Simulation summary

Formula, Method, Remark, Result
"crystalline HfZrC₂ deposited on amorphous ZrO₂, interfacial oxygen 2 nm⁻²", r²SCAN with HSE06 band edges, a learned potential made the glass; doubtful, p-type Schottky barrier height 4.331 eV
amorphous La₀.₆Ta₀.₄O₁.₃₈N₀.₃₅/GaN insulator-semiconductor interface, r²SCAN with hybrid band edges, a learned potential made the glass, hole barrier height -0.079 eV
amorphous Y₀.₆Dy₀.₄O₁.₂₉N₀.₁₄/GaN insulator-semiconductor interface, r²SCAN with hybrid band edges, a learned potential made the glass; 4f levels left out, hole barrier height -0.283 eV
"largely disordered AgLa deposited on amorphous Al₂O₃, interfacial oxygen 2 nm⁻²", r²SCAN with HSE06 band edges, a learned potential made the glass; doubtful, p-type Schottky barrier height 5.198 eV
bcc V(110)/eulytite-type Bi₄Ge₃O₁₂(110), r²SCAN+rVV10 with HSE06 band edges, this method failed a lab check: a barrier's change between two metals on one substrate, p-type Schottky barrier height 2.94 eV
amorphous Si₀.₇Sc₀.₃O₁.₁₃N₀.₄₈/GaN insulator-semiconductor interface, r²SCAN with hybrid band edges, a learned potential made the glass, hole barrier height 0.423 eV
amorphous Al₀.₈Ba₀.₂O₁.₄/4H-SiC insulator-semiconductor interface, r²SCAN with hybrid band edges, a learned potential made the glass, hole barrier height 2.953 eV
Cu deposited on amorphous Al₂O₃, r²SCAN with HSE06 band edges, a learned potential made the glass; doubtful, p-type Schottky barrier height 4.255 eV
C15 YRh₂(100)/tetragonal K₂MgH₄(001), r²SCAN+rVV10 with HSE06 band edges, this method failed a lab check: a barrier's change between two metals on one substrate, p-type Schottky barrier height 3.69 eV
largely disordered AlBa on amorphous ZrO2 with 4.5 O/nm² between them, r²SCAN with HSE06 band edges, a learned potential made the glass; doubtful, p-type Schottky barrier height 4.46 eV
amorphous Nd₀.₇Al₀.₃O₁.₅/4H-SiC insulator-semiconductor interface, r²SCAN with hybrid band edges, a learned potential made the glass; 4f levels left out, hole barrier height 1.925 eV
amorphous Zr0.8Nb0.2O2.1 on 4H-SiC, r²SCAN with hybrid band edges, a learned potential made the glass, hole barrier height 2.096 eV
Mn on amorphous ZrO2, r²SCAN with HSE06 band edges, a learned potential made the glass; doubtful, p-type Schottky barrier height 3.705 eV
Ta₃Ni deposited on amorphous SiO₂, r²SCAN with HSE06 band edges, a learned potential made the glass; doubtful, p-type Schottky barrier height 5.12 eV
largely disordered Zn3W on amorphous ZrO2 with 2 O/nm² between them, r²SCAN with HSE06 band edges, a learned potential made the glass; doubtful, p-type Schottky barrier height 3.921 eV
"crystalline ScWC₂ deposited on amorphous ZrO₂, interfacial oxygen 2 nm⁻²", r²SCAN with HSE06 band edges, a learned potential made the glass; doubtful, p-type Schottky barrier height 4.118 eV